Computed values

We ran r²SCAN on the (130) surface of Zr3AlO (space group Cmcm) (remark: on (130), next to Zr) and found that its kinetic barrier to dissociation of surface-bound H2 with the r2SCAN meta-GGA is 0.05 eV and its ETS(H2 dissociation, r²SCAN) is -0.46 eV.

We ran r²SCAN on MAX-phase Zr2InN (10-10) (remark: on (10−10), next to Zr) and found that its kinetic barrier to dissociation of surface-bound H2 with the r2SCAN meta-GGA is 0.23 eV, its r2SCAN dissociative adsorption energy of H2 (adjacent fragments) is -1.33 eV and its ETS(H2 dissociation, r²SCAN) is 0.00 eV.

We ran r²SCAN on MgZn3Te4 (102) (space group I-42m, No. 121) (remark: on (102), next to Te and Zn) and found that its kinetic barrier to dissociation of surface-bound H2 with the r2SCAN meta-GGA is 1.41 eV, its activation barrier Ea for dissociative adsorption of H2(g) calculated with the r2SCAN functional is 1.32 eV, its r2SCAN dissociative adsorption energy of H2 (adjacent fragments) is 1.24 eV and its ETS(H2 dissociation, r²SCAN) is 1.32 eV.